crystal  symmetry  theory  remark  net magnetic moment [μB per formula unit]
CrPb2  I4/mmm  r²SCAN  not the ground state  4.08
rhombohedral Sr$_2$CoH$_6$I  R3m  r2SCAN+rVV10  -  0.00
cubic Mn-Al compound MnAl  Pm$\bar{3}$m  mBEEF  another spin order may be lower  3.36
monoclinic vanadium sulfide (V$_2$S$_3$)  P2$_1$/c  r²SCAN  -  0.00
orthorhombic Li$_2$Ge$_2$S$_5$  Pmm2  r2SCAN+D4  -  0.00
monoclinic lanthanum magnesium cobalt oxide (La$_2$MgCoO$_6$)  P2$_1$/c  r2SCAN+U  -  0.00
cubic mercury manganese telluride (Hg$_3$MnTe$_4$)  P$\bar{4}$3m  r2SCAN+rVV10  -  0.00
Fe2Ni9Ge  P4/mmm  optB88-vdW  another spin order may be lower  9.73